Calculated properties

Nd_Na in Rb2NaHoF6 in I4/m (at the defect's most favorable μ limit) was studied in r2SCAN with HSE06 band edges, where its E_form (E_F at midgap) equals -3.76 eV.
Within r2SCAN+rVV10 with HSE06 band edges, Cs vacancy in CsTbZnSe3 in Cmcm (in the growth that favours it most) (remark: further charges may be stable) is found to have an E_form (E_F at midgap) of 0.29 eV.
Within r2SCAN with HSE06 band edges, In_Ca in Ca3In2Si3O12 garnet (at the defect's most favorable μ limit) is found to have an E_form (E_F at midgap) of 0.03 eV.
V_H in C14H12Ag2N8S2 in Aea2 (8b site (0.06, 0.33, 0.52), in equilibrium with the compound's decomposition products) was studied in r2SCAN+rVV10 with HSE06 band edges (remark: further charges may be stable), where its E_form (E_F at midgap) equals 0.86 eV.